Computed values

compound  symmetry  case  functional  result
Sc4PtTe  Pnma  -  G0W0@r2SCAN  hot-electron lifetime at 2 eV (G0W0) 3.24 fs; G₀W₀ IMFP for 2 eV electrons 0.4 nm; G₀W₀ IMFP for 5 eV electrons 0.2 nm; quasihole lifetime at 2 eV from one-shot GW 2.3 fs; hot-hole inelastic mean free path λ_h at 2 eV from one-shot GW 0.8 nm
Be2Ir  #63  -  G0W0@r2SCAN  hot-electron lifetime at 2 eV (G0W0) 18.0 fs; G₀W₀ IMFP for 2 eV electrons 8.7 nm; G₀W₀ IMFP for 5 eV electrons 2.4 nm; quasihole lifetime at 2 eV from one-shot GW 8.0 fs; hot-hole inelastic mean free path λ_h at 2 eV from one-shot GW 3.0 nm
ScYTe2  #51  start: r²SCAN  G0W0@r2SCAN  hot-electron lifetime at 2 eV (G0W0) 1.8 fs; G₀W₀ IMFP for 2 eV electrons 0.4 nm; G₀W₀ IMFP for 5 eV electrons 0.5 nm
InCa2Ge2  #127  -  G0W0@r2SCAN  hot-electron lifetime at 2 eV (G0W0) 8.6 fs; G₀W₀ IMFP for 2 eV electrons 4.9 nm; G₀W₀ IMFP for 5 eV electrons 0.7 nm; quasihole lifetime at 2 eV from one-shot GW 4.5 fs; hot-hole inelastic mean free path λ_h at 2 eV from one-shot GW 2.4 nm
ZrHf4N4  #87  -  G0W0@r2SCAN  hot-electron lifetime at 2 eV (G0W0) 7.2 fs; G₀W₀ IMFP for 2 eV electrons 4.0 nm; G₀W₀ IMFP for 5 eV electrons 0.6 nm; quasihole lifetime at 2 eV from one-shot GW 5.4 fs; hot-hole inelastic mean free path λ_h at 2 eV from one-shot GW 2.54 nm
HgCd2  P63/mmc  start: r²SCAN  G0W0@r2SCAN  hot-electron lifetime at 2 eV (G0W0) 14.4 fs; G₀W₀ IMFP for 2 eV electrons 22.1 nm; quasihole lifetime at 2 eV from one-shot GW 11.6 fs; hot-hole inelastic mean free path λ_h at 2 eV from one-shot GW 17.3 nm; G₀W₀ IMFP for 5 eV electrons 3.8 nm
MgB2  I41/amd  -  G0W0@r2SCAN  hot-electron lifetime at 2 eV (G0W0) 6.0 fs; G₀W₀ IMFP for 2 eV electrons 5.7 nm; G₀W₀ IMFP for 5 eV electrons 2.3 nm; quasihole lifetime at 2 eV from one-shot GW 6.8 fs; hot-hole inelastic mean free path λ_h at 2 eV from one-shot GW 5.2 nm
yttrium tritelluride  #11  -  G0W0@r2SCAN  hot-electron lifetime at 2 eV (G0W0) 6.2 fs; G₀W₀ IMFP for 2 eV electrons 5.1 nm; G₀W₀ IMFP for 5 eV electrons 0.6 nm; quasihole lifetime at 2 eV from one-shot GW 1.7 fs; hot-hole inelastic mean free path λ_h at 2 eV from one-shot GW 0.6 nm